At the DFT-r2SCAN level, the (40-41) surface of Rb6BaBi7O21 [R-3] shows a surface energy γ of 0.88 J/m^2.
According to DFT-r2SCAN, NaAlGe2O6 [#15] has an Al quadrupolar coupling constant C_Q (absolute value) of 5.68 MHz, a frequency of the uppermost Al NQR line of 1.66 MHz, an electric field gradient (EFG) V_zz at germanium nuclei of -4.47 ×10²¹ V/m², an EFG asymmetry (Ge) of 0.13, a Ge quadrupolar coupling constant C_Q (absolute value) of 21.2 MHz and a frequency of the uppermost Ge NQR line of 3.53 MHz.
At the DFT-r2SCAN level, Co3Ni2Pd2 [C2/m] shows a cobalt 3d occupation number per atom of 7.7, a band center ε_3d − E_F of occupied Co states of -3.27 eV, a nickel 3d occupation number per atom of 8.8, a band center ε_3d − E_F of occupied Ni states of -2.18 eV, a palladium 4d occupation number per atom of 9.4 and a band center ε_4d − E_F of occupied Pd states of -3.16 eV.
At the DD-RSH-CAM level, hydrogen in an interstitial position (H_{i}) in GaAl2N3 [#8] shows a (1+/1-) thermodynamic transition level above the valence band edge of 3.53 eV and a (1+/1-) thermodynamic transition level below the conduction band edge of 1.89 eV.
According to r2SCAN+rVV10, AuSn3As [#12] has a worst-axis resistivity scaling figure of merit ρ_0 × λ of 41.7 ×10⁻¹⁶ Ω m².
According to DFT-r2SCAN, amorphous Co75B20Ni5 (remark: a learned potential made the glass) has a mass density ρ_m of 8.38 g/cm3.
At the DFT-HSE06 level, Li2Sr2Ca2Ge2Te4Se3 [Cm] shows a calculated minimum vertical gap between the valence and conduction bands of 1.70 eV and a calculated electronic band gap E_g with SOC included of 1.58 eV.
At the DFT-r2SCAN level, Sr2Ag2Sn [#15] shows an Ag–Ag nearest-neighbor distance of 2.79 Å, a shortest Ag–Sn bond length of 2.94 Å and a shortest Sr–Ag bond length of 3.27 Å.
At the B3LYP level, barium platinate [#63] (with the lattice vectors of SrPtO3) shows a calculated lowest direct bandgap of 2.753 eV.
According to PET-OMat-S (machine-learned potential), RuW3C2N2 [#156] has a ΔH_f of 0.01 eV per atom.
At the DFT-r2SCAN level, Zr2AuZn [#38] shows a worst-axis resistivity scaling figure of merit ρ_0 × λ of 29.6 ×10⁻¹⁶ Ω m².
According to DFT-r2SCAN, La3Ge4Si2 [#12] has a lanthanum 5d occupation number per atom of 2.2, a band center ε_5d − E_F of occupied La states of -2.56 eV, a lanthanum 4f occupation number per atom of 0.2, a band center ε_4f − E_F of occupied La states of -1.35 eV, a germanium 4s occupation number per atom of 1.3 and a band center ε_4s − E_F of occupied Ge states of -8.88 eV.